Task: estimate the r2SCAN meta-GGA result for Ta3GaSi (Pmc21).
Answer: formation energy from the elements -0.52 eV/atom

Q: What does r2SCAN meta-GGA give for orthorhombic Ir4Cu2B3 (Amm2, no. 38)?
A: The modulus of elasticity in shear is 107 GPa, the Young modulus is 283 GPa, the Poisson's ratio σ is 0.32, the density ρ is 15.2 g/cm3, the K is 261 GPa and the A^U is 0.41.

Task: estimate the r2SCAN meta-GGA result for Fe5Co3 (Immm).
Answer: N(EF) 0.32 per eV per atom

Task: estimate the r²SCAN+rVV10 result for rhombohedral NaSbTe2 (R-3m, no. 166).
Answer: formation energy relative to the convex hull 0.0 meV/atom, atomisation energy per atom 2.77 eV/atom, density ρ 5.36 g/cm3 and ΔHf (incl. SOC) -0.522 eV/atom
As measured, NaSbTe2 (cubic, Fm-3m) has a density of 5.24 g/cm³ (calculated from lattice parameters; quenched, metastable).

Q: What does r²SCAN+rVV10 give for a HoTe(100)/YNi2(111) stack?
A: The work of separation is 1.87 J/m², the shortest interfacial contact distance is 2.54 angstrom and the contact potential difference Φ(HoTe) − Φ(YNi2) is -0.251 eV.

Q: What does r²SCAN+rVV10 give for BaPt2SnBi (P21/m)?
A: The modulus of elasticity in shear is 24.2 GPa, the Young modulus is 66.6 GPa, the Poisson's ratio σ is 0.38, the density ρ is 11.4 g/cm3, the K is 90.0 GPa and the A^U is 0.70.

Q: What does r2SCAN meta-GGA give for trigonal ordered Cd0.2Zn0.8S (P3m1, no. 156)?
A: The stiffness coefficient c11 is 112 GPa, the stiffness coefficient c12 is 54.5 GPa, the stiffness coefficient c13 is 45.5 GPa, the stiffness coefficient c33 is 144 GPa, the stiffness coefficient c44 is 24.1 GPa and the stiffness coefficient c14 is -0.1 GPa.

Q: What does r2SCAN meta-GGA give for CuPd3F9 (Cc)?
A: The compression modulus is 29 GPa.

Task: estimate the DFT (PBEsol) result for orthorhombic NiPt3 (Cmmm, no. 65).
Answer: electron-phonon coupling strength in the minority spin channel 0.54 and λtr (minority spin) 0.58

Q: What does HSE06 + SOC give for tetragonal ordered Sn0.8Ge0.2Se (I4, no. 79)?
A: The intrinsic carrier concentration ni at T = 300 K is 1.9e+16 per cm³, the intrinsic carrier concentration ni at T = 600 K is 1.5e+18 per cm³ and the intrinsic carrier concentration ni at T = 900 K is 9e+18 per cm³.

Q: What does r2SCAN meta-GGA give for hexagonal Rb2KAg9Au6 (P6/mmm, no. 191)?
A: The r2SCAN resistivity of a square wire of width 8 nm at 300 K is 15.3 micro-ohm cm.

Q: What does r2SCAN meta-GGA give for V2TaIr9 (P4/mmm)?
A: The average volume per atom is 14.2 Å³ per atom.

Task: estimate the r2SCAN meta-GGA result for tetragonal CdIn2GeN4 (I-42m, no. 121).
Answer: conduction-band effective mass parallel to the ab plane 0.084 mₑ and electron effective mass along c 0.067 mₑ

Task: estimate the r²SCAN+rVV10 result for the (010) surface of Nd2InTe (Cmcm).
Answer: work function φ 3.50 eV

Task: estimate the HSE06 hybrid DFT result for tetragonal K2BaTa2O7 (I4/mmm, no. 139).
Answer: calculated VBM–CBM gap 3.58 eV

Q: What does r²SCAN+rVV10 give for C14H11ClN2O (P-1)?
A: The conduction-band density-of-states effective mass is 8.7 mₑ, the effective density of states at the conduction band edge at 300 K is 6.4e+20 per cm³, the spacing of the two lowest CBs is 0.08 eV, the hole effective mass is 13 mₑ, the hole DOS effective mass is 11 mₑ and the valence-band effective DOS at 300 K is 8.9e+20 per cm³.

Task: estimate the r2SCAN meta-GGA result for tetragonal AgZn2AlSe4 (I-42m, no. 121).
Answer: compression modulus 63 GPa

Q: What does r2SCAN meta-GGA give for LaPtAuIn (F-43m)?
A: The N(EF) is 0.60 per eV per atom.

Q: What does r2SCAN meta-GGA give for orthorhombic ScFe6Ge6 (Cmcm, no. 63)?
A: The scandium 3d density of states at the Fermi energy per eV per scandium atom is 0.70, the iron 3d density of states at the Fermi energy per eV per iron atom is 0.48, the germanium 4s density of states at the Fermi energy per eV per germanium atom is 0.034 and the germanium 4p density of states at the Fermi energy per eV per germanium atom is 0.15.

Task: estimate the perturbation theory (r²SCAN) result for La3Cu3Bi4 (I-43d) (temperature: 300, bands: hse06, carriers: holes, doping: 19).
Answer: high-frequency dielectric constant used as input to AMSET 25.3

Task: estimate the r2SCAN meta-GGA result for tetragonal SrScAg2 (P4/mmm, no. 123).
Answer: Sc–Ag nearest-neighbor distance 2.94 angstrom and Sr–Ag nearest-neighbor distance 3.41 angstrom

Task: estimate the DFT (PBEsol) result for rhombohedral HfTi2C2 (R-3m, no. 166).
Answer: mean density of states in a window of roughly ±0.2 eV centred on EF 0.540 states/eV per atom, Voigt–Reuss–Hill shear modulus 71.28 GPa, isotropic Young's modulus in the Voigt–Reuss–Hill (VRH) scheme 186.0 GPa, C11 396.9 GPa, C12 78.33 GPa and C13 56.01 GPa

Task: estimate the HSE06 hybrid DFT result for rhombohedral LaCuO3 (R-3c, no. 167) (-1% isotropic strain within the (10-10) plane) (remark: doubtful).
Answer: calculated minimum direct band gap 0.556 eV

Q: What does r²SCAN+U give for 6H hexagonal perovskite Ba3Cr2MoO9?
A: The principal EFG component Vzz at the Cr site is -1.08 ×10²¹ V/m², the Cr-site field-gradient asymmetry parameter is 0.03, the modulus of the chromium nuclear quadrupole coupling e²Qq/h is 3.90 MHz, the Cr NQR frequency ν_NQR (highest line) is 1.95 MHz, the principal EFG component Vzz at the Mo site is 1.81 ×10²¹ V/m² and the Mo-site field-gradient asymmetry parameter is 0.07.

Task: estimate the r2SCAN meta-GGA result for trigonal Li2AcAlS4 (P3_121, no. 152).
Answer: formation energy from the elements -1.80 eV/atom

Q: What does r²SCAN+rVV10 give for cubic ZrPdNiGa (F-43m, no. 216)?
A: The formation energy from the elements is -0.62 eV/atom.

Task: estimate the r2SCAN meta-GGA result for the (110) surface of La3Si2O (C2/c).
Answer: work function φ 1.90 eV

Task: estimate the r²SCAN+rVV10 result for rhombohedral Ba3Y3ScTe8 (R-3m, no. 166).
Answer: principal EFG component Vzz at the Sc site -0.16 ×10²¹ V/m², Sc-site field-gradient asymmetry parameter 0.00, modulus of the scandium nuclear quadrupole coupling e²Qq/h 0.860 MHz and Sc NQR frequency ν_NQR (highest line) 0.184 MHz

Task: estimate the HSE06 hybrid DFT result for perovskite YGaO3 (Pnma).
Answer: calculated Eg (direct) 5.75 eV and calculated band-gap energy (incl. SOC) 5.75 eV

Q: What does SG4 give for the Cu_Rh defect in tetragonal V4Rh4Co (I4/mmm, no. 139) (1 out of 12) (remark: doubtful: it includes the strain energy of another functional's geometry)?
A: The energy of substitution is 1.03 eV.

Q: What does HSE06 hybrid DFT give for Sr2Cu2HfSe5 (C2/m)?
A: The calculated Eg (direct) is 1.05 eV, the calculated band-gap energy (incl. SOC) is 0.73 eV and the calculated smallest same-k valence-to-conduction gap with SOC is 1.02 eV.

Q: What does HISS give for trigonal Al3N2P (P3m1, no. 156) (+4.5% shear deformation between [0001] and [11-20]) (remark: doubtful)?
A: The calculated minimum direct band gap is 0.390 eV.